Compound & Symmetry & Method & Remark & Mixing energy relative to Mg$_2$C and Cd$_2$C in the Fm$\bar{3}$m structure [meV atom⁻¹] \\
\hline
Mg$_5$Cd$_3$C$_4$ & P$\bar{4}$3m & LDA & doubtful: it includes the strain energy of another functional's geometry & -51.06 \\